Simulation summary

RbVP2S7 (C2) by r2SCAN+rVV10 -> maximum phonon wavenumber 630 1/cm, highest zone-centre LO frequency 626 1/cm, centroid of the phonon DOS 253 1/cm, TD derived from the average phonon frequency 486 K, largest phonon band gap 59 1/cm, E_ZPE 47.1 meV atom⁻¹
LaSn (Cmcm) by r2SCAN meta-GGA -> maximum phonon wavenumber 143 1/cm, centroid of the phonon DOS 99 1/cm, TD derived from the average phonon frequency 189 K, largest phonon band gap 0 1/cm, E_ZPE 18.4 meV atom⁻¹, cv at 298 K 0.190 J/g·K
GaVF6 (R-3) by r2SCAN+U -> maximum phonon wavenumber 677 1/cm, highest zone-centre LO frequency 674 1/cm, centroid of the phonon DOS 311 1/cm, TD derived from the average phonon frequency 597 K, largest phonon band gap 32 1/cm, E_ZPE 57.9 meV atom⁻¹
PbRb2Cl6 (Fm-3m, No. 225) by r2SCAN+rVV10 -> maximum phonon wavenumber 298 1/cm, highest zone-centre LO frequency 292 1/cm, centroid of the phonon DOS 124 1/cm, TD derived from the average phonon frequency 238 K, largest phonon band gap 74 1/cm, E_ZPE 23.1 meV atom⁻¹
MoCrO4 (Cmmm, No. 65) by r2SCAN+U (remark: has imaginary modes; may be too low, without LO-TO splitting) -> maximum phonon wavenumber 801 1/cm
HgNH2Cl (Pmma, No. 51) by r2SCAN+rVV10 -> maximum phonon wavenumber 3380 1/cm, highest zone-centre LO frequency 3377 1/cm, centroid of the phonon DOS 853 1/cm, TD derived from the average phonon frequency 1636 K, largest phonon band gap 1696 1/cm, E_ZPE 158.6 meV atom⁻¹
PbS2 (I4/mcm, No. 140) by r2SCAN meta-GGA -> maximum phonon wavenumber 497 1/cm, centroid of the phonon DOS 153 1/cm, TD derived from the average phonon frequency 294 K, largest phonon band gap 244 1/cm, E_ZPE 28.5 meV atom⁻¹, cv at 298 K 0.258 J/g·K
FeSO3 (R-3) by r2SCAN+U -> maximum phonon wavenumber 992 1/cm, highest zone-centre LO frequency 986 1/cm, centroid of the phonon DOS 411 1/cm, TD derived from the average phonon frequency 788 K, largest phonon band gap 167 1/cm, E_ZPE 76.4 meV atom⁻¹
Sc2TeO6 (P321, No. 150) by r2SCAN meta-GGA -> maximum phonon wavenumber 795 1/cm, highest zone-centre LO frequency 795 1/cm, centroid of the phonon DOS 397 1/cm, TD derived from the average phonon frequency 761 K, largest phonon band gap 0 1/cm, E_ZPE 73.8 meV atom⁻¹
Cu2SiSeS2 (Imm2, No. 44) by r2SCAN meta-GGA -> maximum phonon wavenumber 572 1/cm, highest zone-centre LO frequency 571 1/cm, centroid of the phonon DOS 220 1/cm, TD derived from the average phonon frequency 423 K, largest phonon band gap 85 1/cm, E_ZPE 41.0 meV atom⁻¹
rosiaite-type MnSb2O6 by r2SCAN+U -> maximum phonon wavenumber 690 1/cm, highest zone-centre LO frequency 688 1/cm, centroid of the phonon DOS 386 1/cm, TD derived from the average phonon frequency 741 K, largest phonon band gap 68 1/cm, E_ZPE 71.8 meV atom⁻¹
VMg2O3 (P-3m1, No. 164) by r2SCAN+U -> maximum phonon wavenumber 698 1/cm, centroid of the phonon DOS 384 1/cm, TD derived from the average phonon frequency 737 K, largest phonon band gap 0 1/cm, E_ZPE 71.4 meV atom⁻¹, cv at 298 K 0.760 J/g·K
ScCuTe2 (C2/m, No. 12) by r2SCAN+rVV10 (remark: may be too low, without LO-TO splitting) -> maximum phonon wavenumber 255 1/cm
Rh4NdB4 (P42/nmc, No. 137) by r2SCAN meta-GGA -> maximum phonon wavenumber 719 1/cm, centroid of the phonon DOS 284 1/cm, TD derived from the average phonon frequency 544 K, largest phonon band gap 151 1/cm, E_ZPE 52.7 meV atom⁻¹, cv at 298 K 0.312 J/g·K
MoRb2O2S2 (C2/c, No. 15) by r2SCAN+rVV10 -> maximum phonon wavenumber 912 1/cm, highest zone-centre LO frequency 912 1/cm, centroid of the phonon DOS 242 1/cm, TD derived from the average phonon frequency 463 K, largest phonon band gap 350 1/cm, E_ZPE 44.9 meV atom⁻¹
Be22Re (Fd-3m, No. 227) by r2SCAN meta-GGA -> maximum phonon wavenumber 921 1/cm, centroid of the phonon DOS 494 1/cm, TD derived from the average phonon frequency 947 K, largest phonon band gap 44 1/cm, E_ZPE 91.9 meV atom⁻¹, cv at 298 K 0.947 J/g·K
Sr2Al2GeO7 (P21) by r2SCAN meta-GGA -> maximum phonon wavenumber 903 1/cm, highest zone-centre LO frequency 903 1/cm, centroid of the phonon DOS 397 1/cm, TD derived from the average phonon frequency 762 K, largest phonon band gap 65 1/cm, E_ZPE 73.9 meV atom⁻¹
LaBiSe3 (P21/m) by r2SCAN+rVV10 -> maximum phonon wavenumber 222 1/cm, highest zone-centre LO frequency 222 1/cm, centroid of the phonon DOS 110 1/cm, TD derived from the average phonon frequency 211 K, largest phonon band gap 0 1/cm, E_ZPE 20.5 meV atom⁻¹
LiNbO3-type SnMnO3 by r2SCAN+U -> maximum phonon wavenumber 695 1/cm, centroid of the phonon DOS 338 1/cm, TD derived from the average phonon frequency 648 K, largest phonon band gap 34 1/cm, E_ZPE 62.8 meV atom⁻¹, cv at 298 K 0.442 J/g·K
chalcopyrite ZnSiSb2 by r2SCAN+rVV10 -> maximum phonon wavenumber 362 1/cm, highest zone-centre LO frequency 348 1/cm, centroid of the phonon DOS 178 1/cm, TD derived from the average phonon frequency 341 K, largest phonon band gap 114 1/cm, E_ZPE 33.0 meV atom⁻¹
Y2CoTiO6 (P21/c) by r2SCAN+U -> maximum phonon wavenumber 695 1/cm, centroid of the phonon DOS 340 1/cm, TD derived from the average phonon frequency 651 K, largest phonon band gap 29 1/cm, E_ZPE 63.2 meV atom⁻¹, cv at 298 K 0.515 J/g·K
hexagonal MnK2F6 by r2SCAN+U -> maximum phonon wavenumber 682 1/cm, centroid of the phonon DOS 271 1/cm, TD derived from the average phonon frequency 521 K, largest phonon band gap 157 1/cm, E_ZPE 50.5 meV atom⁻¹, cv at 298 K 0.761 J/g·K
Pd2Y5Er2Te2 (Imm2, No. 44) by r2SCAN meta-GGA -> maximum phonon wavenumber 166 1/cm, centroid of the phonon DOS 106 1/cm, TD derived from the average phonon frequency 203 K, largest phonon band gap 0 1/cm, E_ZPE 19.7 meV atom⁻¹, cv at 298 K 0.215 J/g·K
Rb2K2HgSb2 (R-3m) by r2SCAN+rVV10 -> maximum phonon wavenumber 201 1/cm, highest zone-centre LO frequency 201 1/cm, centroid of the phonon DOS 78 1/cm, TD derived from the average phonon frequency 149 K, largest phonon band gap 31 1/cm, E_ZPE 14.5 meV atom⁻¹
LiRhF6 (R-3) by r2SCAN meta-GGA -> maximum phonon wavenumber 709 1/cm, highest zone-centre LO frequency 697 1/cm, centroid of the phonon DOS 306 1/cm, TD derived from the average phonon frequency 587 K, largest phonon band gap 80 1/cm, E_ZPE 56.9 meV atom⁻¹